Calculations on CrLi2S6Zr2 (C2/m) with r2SCAN yield a heat of formation of -1.58 eV per atom. Calculations on C2SeTiZr4 (P-6m2) with HSE06 yield a heat of formation of -0.91 eV per atom. With PBEsol, we obtain for LaHfRh2 (P4/mmm) a heat of formation of -0.71 eV per atom. Calculations on RbScTe2 (I4/mcm) with r2SCAN+rVV10 yield a heat of formation of -1.33 eV per atom. Calculations on Li2CaSi (Pmmn) with r2SCAN yield a heat of formation of -0.39 eV per atom. Calculations on NiPtRhO6 (P-31c) with r2SCAN+U yield a heat of formation of -0.77 eV per atom. With MACE-MPA-0 (machine-learned potential), we obtain for BaTa2O6 (C2/m) a heat of formation of -3.15 eV per atom. With r2SCAN, we obtain for SiY2Zn5 (Cmcm) a heat of formation of -0.51 eV per atom.